DFT results

Crystal	Symmetry	Case	Functional	Mean width of the phonons, as a share of their frequency, at 300 K by the Boltzmann equation in r2SCAN [%]
Pb3Sb4O9	R3, no. 146	temperature: 300	Boltzmann equation in r2SCAN	8.42